First-principles data

Formula  Symmetry  Method  Remark  Total magnetic moment per formula unit [μB]
SrFeO3  R3m  DFT (r2SCAN)  -  0.00
K₃Ba₂CaBi₃  Imm2  DFT-PBE  -  0.00
Y₂NiF₈  C2/m  SOGGA  other calculations of this phase find no net moment  2.00
MgAlPO  I4̄m2  r2SCAN+rVV10  -  0.00
Rb4LiSc2CuP4  I222  r2SCAN+rVV10  -  0.00
LiGdCu8Sb6F48  R-3  DFT (r2SCAN)  the magnetic order is undecided  1.00
1T-iron(II) chloride  -  DFT-PBE  other calculations of this phase find no net moment  4.00
CsLaCuO₃  C2/m  DFT (r2SCAN)  -  0.00